Computed values

Calculations on CuZn with Pd substituted for 5 of the 10 Cu atoms and Bi for 1 of the 10 Zn atoms with r²SCAN (remark: it fails the test of stability) yield a volume change on forming from the elements of -5.49 %, a heat of formation of -0.2555 eV/atom and an energy above competing phases of 0.0890 eV/atom. Calculations on orthorhombic PrRhSi2 (No. 63) with r²SCAN yield an energy above hull of 1 meV/atom, a states at Fermi level of 0.43 per eV per atom, an unenhanced Sommerfeld coefficient of 4.04 mJ/(mol K²) and a density of 6.60 g/cm³. In the lab, LaSb (Fm-3m) shows a Sommerfeld coefficient of 0.8 mJ/(mol K²) (NaCl type). With PBEsol + SOC, we obtain for rocksalt LaSb an electron phonon coupling lambda of 0.09, a three lowest branches share of lambda of 34 %, a superconducting temperature of 0.00 K, a superconducting temperature anisotropic of 0.00 K, a Sommerfeld coefficient with phonon enhancement of 0.77 mJ/(K² mol of formula units) and a states of both spins at Fermi level of 0.15 per eV per atom. Calculations on monoclinic LiB2N2H11 (No. 14) with r²SCAN+rVV10 yield a vibrational entropy (50 K) of 10 J/(mol K), a vibrational entropy (100 K) of 38 J/(mol K), a vibrational entropy (200 K) of 98 J/(mol K), a vibrational entropy (298 K) of 149 J/(mol K), a vibrational entropy (600 K) of 282 J/(mol K) and a vibrational entropy (1000 K) of 418 J/(mol K). In the lab, unstrained Nb (bcc, Im-3m) shows a Sommerfeld coefficient of 7.66 mJ/(mol K²). Calculations on Nb (-0.75% uniaxial strain along [001]) with PBEsol+DMFT yield an electronic heat capacity coefficient γ of 3.865 mJ/(mol K²). With r²SCAN+U, we obtain for Sc2AlMoO6 (R3) a vibrational entropy (50 K) of 4 J/(mol K), a vibrational entropy (100 K) of 24 J/(mol K), a vibrational entropy (200 K) of 89 J/(mol K), a vibrational entropy (298 K) of 153 J/(mol K), a vibrational entropy (600 K) of 300 J/(mol K) and a vibrational entropy (1000 K) of 421 J/(mol K). Calculations on trigonal Sr9Pb3N2 (No. 164) with r²SCAN yield an energy above hull of 0.0 meV/atom, a cohesive energy of 3.21 eV/atom, a states at Fermi level of 0.47 per eV per atom, an unenhanced Sommerfeld coefficient of 15.4 mJ/(mol K²), a density of 5.36 g/cm³ and a formation energy with spin-orbit coupling of -0.789 eV/atom. Calculations on La2Mo2C3 (C2/m) (+3% biaxial strain in the (100) plane) with PBEsol+DMFT yield an electronic heat capacity coefficient γ of 4.914 mJ/(mol K²). Calculations on monoclinic K3VO(CO3)(O2)2 (No. 8) with r²SCAN yield an isochoric heat capacity (50 K) of 64 J/(mol K), an isochoric heat capacity (100 K) of 131 J/(mol K), an isochoric heat capacity (200 K) of 199 J/(mol K), an isochoric heat capacity (298 K) of 235 J/(mol K), an isochoric heat capacity (600 K) of 287 J/(mol K) and an isochoric heat capacity (1000 K) of 308 J/(mol K). Calculations on monoclinic MgGeB2O6 (No. 15) with r²SCAN yield an isochoric heat capacity (50 K) of 7 J/(mol K), an isochoric heat capacity (100 K) of 35 J/(mol K), an isochoric heat capacity (200 K) of 98 J/(mol K), an isochoric heat capacity (298 K) of 144 J/(mol K), an isochoric heat capacity (600 K) of 210 J/(mol K) and an isochoric heat capacity (1000 K) of 233 J/(mol K). With r²SCAN, we obtain for NiPd2Pt2 (R-3m) an energy above hull of 10 meV/atom, a cohesive energy of 4.93 eV/atom, a states at Fermi level of 0.86 per eV per atom, an unenhanced Sommerfeld coefficient of 10.10 mJ/(mol K²), a density of 15.21 g/cm³ and a formation energy with spin-orbit coupling of -0.079 eV/atom. Calculations on cubic Laves phase NbCr2 with PBEsol+DMFT yield an electronic heat capacity coefficient γ of 11.088 mJ/(mol K²). With r²SCAN+rVV10, we obtain for a-In2O3-ZnO (47.3 mol% ZnO, balance In2O3) (remark: a learned potential made the glass) a vibrational entropy at 300 K of 2.75 k_B per atom and a zero-point energy of 58.5 meV/atom. Calculations on V6SnGe (Amm2) with r²SCAN yield an energy above hull of 78 meV/atom, a cohesive energy of 4.58 eV/atom, a states at Fermi level of 0.73 per eV per atom, an unenhanced Sommerfeld coefficient of 13.76 mJ/(mol K²), a density of 7.13 g/cm³ and a formation energy with spin-orbit coupling of -0.188 eV/atom. With r²SCAN, we obtain for trigonal Mn2Fe3Al4 (No. 164) an energy above hull of 49 meV/atom, a cohesive energy of 4.10 eV/atom, a states at Fermi level of 0.50 per eV per atom, an unenhanced Sommerfeld coefficient of 10.71 mJ/(mol K²) and a density of 5.44 g/cm³. With PBEsol+DMFT, we obtain for the (110) face of tetragonal Sc2FeAg (No. 123) (4.4 Å film) an electronic heat capacity coefficient γ of 25.208 mJ/(mol K²). With PBEsol+DMFT, we obtain for NiCo4Ga3 (P4/mmm) an electronic heat capacity coefficient γ of 51.264 mJ/(mol K²). With r²SCAN, we obtain for GdCuO2 (P63/mmc) an isochoric heat capacity (50 K) of 23.6 J/(mol K), an isochoric heat capacity (100 K) of 44.8 J/(mol K), an isochoric heat capacity (200 K) of 70.0 J/(mol K), an isochoric heat capacity (298 K) of 82.4 J/(mol K), an isochoric heat capacity (600 K) of 94.4 J/(mol K) and an isochoric heat capacity (1000 K) of 97.6 J/(mol K). With r²SCAN+rVV10, we obtain for orthorhombic MgSn2Sb2 (No. 36) an energy above hull of 140 meV/atom, a cohesive energy of 2.90 eV/atom, a states at Fermi level of 0.21 per eV per atom, an unenhanced Sommerfeld coefficient of 2.45 mJ/(mol K²), a density of 5.89 g/cm³ and a formation energy with spin-orbit coupling of -0.028 eV/atom. Calculations on hexagonal NiIr3 (No. 187) with r²SCAN yield an energy above hull of 86 meV/atom, a cohesive energy of 6.43 eV/atom, a states at Fermi level of 1.10 per eV per atom, an unenhanced Sommerfeld coefficient of 10.32 mJ/(mol K²), a density of 19.53 g/cm³ and a formation energy with spin-orbit coupling of 0.066 eV/atom. Calculations on FeCu4 (R-3m) with r²SCAN yield an energy above hull of 70 meV/atom, a cohesive energy of 3.98 eV/atom, a states at Fermi level of 0.44 per eV per atom, an unenhanced Sommerfeld coefficient of 5.20 mJ/(mol K²) and a density of 8.88 g/cm³. With r²SCAN+rVV10, we obtain for monoclinic Sn3Te2S (No. 15) an energy above hull of 68 meV/atom, a cohesive energy of 3.38 eV/atom, a states at Fermi level of 0.002 per eV per atom, an unenhanced Sommerfeld coefficient of 0.030 mJ/(mol K²), a density of 6.09 g/cm³ and a formation energy with spin-orbit coupling of -0.282 eV/atom. With r²SCAN, we obtain for orthorhombic Li2AmO3 (No. 65) an energy above hull of 14 meV/atom, a cohesive energy of 4.85 eV/atom, a states at Fermi level of 0.28 per eV per atom, an unenhanced Sommerfeld coefficient of 3.90 mJ/(mol K²), a density of 6.92 g/cm³ and a formation energy with spin-orbit coupling of -2.586 eV/atom. With r²SCAN, we obtain for La2CoNi3Sb4 (P-4m2) an energy above hull of 32 meV/atom, a cohesive energy of 4.37 eV/atom, a states at Fermi level of 0.32 per eV per atom, an unenhanced Sommerfeld coefficient of 7.5 mJ/(mol K²), a density of 8.15 g/cm³ and a formation energy with spin-orbit coupling of -0.694 eV/atom. With r²SCAN, we obtain for trigonal BaPtAsO6 (No. 149) a vibrational entropy (50 K) of 18.9 J/(mol K), a vibrational entropy (100 K) of 54.9 J/(mol K), a vibrational entropy (200 K) of 125.1 J/(mol K), a vibrational entropy (298 K) of 185.4 J/(mol K), a vibrational entropy (600 K) of 318.6 J/(mol K) and a vibrational entropy (1000 K) of 427.5 J/(mol K). Calculations on tetragonal SrNiAuP (No. 129) with r²SCAN yield an energy above hull of 73 meV/atom, a cohesive energy of 4.11 eV/atom, a states at Fermi level of 0.49 per eV per atom, an unenhanced Sommerfeld coefficient of 4.64 mJ/(mol K²), a density of 7.77 g/cm³ and a formation energy with spin-orbit coupling of -0.801 eV/atom. With r²SCAN, we obtain for tetragonal Fe4Rh (No. 139) an energy above hull of 0.0 meV/atom, a cohesive energy of 4.95 eV/atom, a states at Fermi level of 0.39 per eV per atom, an unenhanced Sommerfeld coefficient of 4.60 mJ/(mol K²) and a density of 8.72 g/cm³. With r²SCAN, we obtain for GdFeCoSi2 (I-4m2) an energy above hull of 20 meV/atom, a cohesive energy of 5.17 eV/atom, a states at Fermi level of 0.44 per eV per atom, an unenhanced Sommerfeld coefficient of 5.25 mJ/(mol K²) and a density of 7.29 g/cm³. Calculations on triclinic TaVS5 (No. 2) with PBEsol+DMFT yield an electronic heat capacity coefficient γ of 12.628 mJ/(mol K²). With PET-OMAD, anharmonic (SCPH), at 300 K, on a structure that the potential relaxed and DFT didn't, we obtain for monoclinic Ag2HgGeSe3S (No. 8) (temperature: 300) a volume at 300 K by SCPH in a learned potential of 25.02 Å³ per atom and a vibrational entropy at 300 K by SCPH in a learned potential of 345.6 J/(mol K). Calculations on PtSbS (P213) with r²SCAN yield an isochoric heat capacity (50 K) of 24.3 J/(mol K), an isochoric heat capacity (100 K) of 49.2 J/(mol K), an isochoric heat capacity (200 K) of 66.3 J/(mol K), an isochoric heat capacity (298 K) of 70.8 J/(mol K), an isochoric heat capacity (600 K) of 73.8 J/(mol K) and an isochoric heat capacity (1000 K) of 74.4 J/(mol K). Measurements on unstrained NbO (ordered defect NaCl, Pm-3m) find a Sommerfeld coefficient of 2.48 mJ/(mol K²). Calculations on cubic NbO (No. 221) (+1% uniaxial strain along [111], other dimensions held) with PBEsol+DMFT yield an electronic heat capacity coefficient γ of 2.622 mJ/(mol K²).